First-principles data

We ran DFT (PBEsol) on hexagonal Mg3Y3RhSi2 (P-62m) and found that its unit-cell volume is 186.0 Å³ and its number of formula units Z is 1. We ran hybrid DFT (HSE06) on rhombohedral Ti4W (R-3m) and found that its unit-cell volume (hexagonal axes, 15 atoms) is 250.2 Å³ and its volume per atom is 16.68 Å³. We ran PBE+U on monoclinic V3Cu3AlO8 (C2/m) and found that its unit-cell volume (30 atoms) is 413.7 Å³. We ran DFT (r2SCAN) on tetragonal ZrPt7Si2 (I4/mmm) and found that its unit-cell volume (20 atoms) is 315.2 Å³. We ran r2SCAN+U on hexagonal FeF3 (P6/mmm) and found that its unit-cell volume (Z = 3) is 186.6 Å³. When pyroxene-type BiGaO3 is calculated with DFT (r2SCAN), the unit-cell volume (Z = 4) is 278.4 Å³ and the volume per atom is 13.92 Å³. When SrInP (P3m1) is calculated with DFT (r2SCAN), the unit-cell volume (Z = 1) is 85.76 Å³ and the volume per atom is 28.59 Å³. When monoclinic Li2AlCoO4 (P2/m) is calculated with hybrid DFT (HSE06), the unit-cell volume is 63.42 Å³, the number of formula units Z is 1 and the volume per atom is 7.928 Å³. When AgNCO (P21/m) is calculated with DFT (LDA), the unit-cell volume (Z = 2) is 106.3 Å³. When tetragonal Mg4AuZn (I422) is calculated with DFT (r2SCAN), the unit-cell volume is 234.7 Å³ and the number of atoms in the cell is 12. When Cu2TlTe2 (I4/mmm) is calculated with DFT (PBEsol), the unit-cell volume (Z = 2) is 235.0 Å³ and the volume per atom is 23.50 Å³. When orthorhombic Ta3N5 (Cmcm) is calculated with CHGNet 0.3.0+D3(BJ) (machine-learned potential), the unit-cell volume (32 atoms) is 409.6 Å³.